formula; symmetry; theory; total spin moment per formula unit [μB]
Mg4 O7 V3; R-3, rhombohedral; r2SCANh; 0.00
Bi2 Br1 F7; Cm, monoclinic; r2SCAN+rVV10; 0.00